We ran r2SCAN + spin-orbit coupling on Ba2ZnTeO6 in Fm-3m and found that its σ/τ (undoped, 900 K) is 0.0010 ×10¹⁸ per Ω m s.
We ran r2SCAN with HSE06 band edges on Mg on Nd's site in Ba2NdSbO6 in R-3 (in the growth that favours it most) (remark: further charges may be stable) and found that its formation energy at the VBM for charge state 0 is 1.33 eV and its formation energy at the VBM for charge state -1 is 2.30 eV.
We ran HSE on NaLi2MoO4 in I-42m and found that its magnetization M is 0.12 μB per atom.
We ran r2SCAN+rVV10 on C14H8CuF4N4O4 in P-1 and found that its N 2p PDOS per atom integrated over occupied states is 3.7, its occupied N 2p band centre relative to the VBM is -5.74 eV, its H 1s PDOS per atom integrated over occupied states is 0.6, its occupied H 1s band centre relative to the VBM is -7.39 eV, its F 2p PDOS per atom integrated over occupied states is 5.2 and its occupied F 2p band centre relative to the VBM is -6.63 eV.